Simulation summary

orthorhombic Cs2P2S6 [Immm], temperature: 900, bands: hse06, doping: 19 / r2SCAN's bands fitted to HSE06's (with spin-orbit coupling) / band gap (+) or band overlap (−) of the band structure used, in HSE06 with SOC: 2.91 eV